DFT results

Formula & Space group & Case & Method & Remark & Result \\
\hline
calcium ruthenium oxide CaRuO4 & I41/a, tetragonal & under biaxial strain of +1% in the (001) plane & mTASK & - & largest spin moment on one atom 1.172 μB \\
CrSbSe (001) surface & P213, cubic & 12.6 Å slab & HSE06 & - & largest spin moment on one atom 3.424 μB \\
indium zinc vanadium fluoride InZnVF6 & P312, trigonal & magnetic ordering: ferromagnetic & SCAN & - & largest spin moment on one atom 1.896 μB \\
lanthanum chromium molybdenum oxide La2CrMoO8 & C2, monoclinic & uniaxial [001] strain of +1% & r2SCAN & - & largest spin moment on one atom 1.612 μB \\
SrBiFeSnO6 & R3 & - & LDA+U & not the ground state & largest spin moment on one atom 4.101 μB \\
BaLa2FeO6 & R-3 & - & HSE03 & - & largest spin moment on one atom 2.085 μB \\
CsNiBr3 (cesium nickel tribromide) & P63/mmc, hexagonal & (11-20) slab, 7.4 Å slab & HSE06 & - & largest spin moment on one atom 1.650 μB \\
H4FeO2Br2 & C2/m, monoclinic & ↑↓↑↓ spin order & WC & - & largest spin moment on one atom 3.235 μB; energy relative to the parallel start 2.354 meV per Fe atom \\